Calculated properties

Formula	Space group	Case	Method	Néel temperature from the magnetic force theorem [K]
Rb2NiMnCl6	P4/mmm	transition: Néel	PBE force theorem, Monte Carlo	488
Mn2NiBe3	P63/mmc	transition: Néel	PBE force theorem, Monte Carlo	996